With r2SCAN+rVV10, we obtain for monoclinic cesium barium thorium sulfide (Cs$_{2}$BaThS$_{4}$) (#10) an electron density of states mass of 0.72 m_e, an effective density of conduction states at 300 K of 1.5e+19 per cm³, a distance to the next conduction band of 0.98 eV, a hole mass of 1.3 m_e, a hole density of states mass of 1.7 m_e and an effective density of valence states at 300 K of 5.7e+19 per cm³. With r2SCAN+U, we obtain for monoclinic beryllium cobalt fluoride (Be$_{2}$CoF$_{6}$) (#15) an electron density of states mass of 49 m_e, an effective density of conduction states at 300 K of 8.5e+21 per cm³, a distance to the next conduction band of its spin of 0.84 eV, a hole density of states mass of 41 m_e, an effective density of valence states at 300 K of 6.5e+21 per cm³ and a distance to the next valence band of its spin of 0.10 eV.